DFT results

1. YZnAl (Imm2): PET-MAD-S 1.6 (machine-learned potential) bulk modulus 68 GPa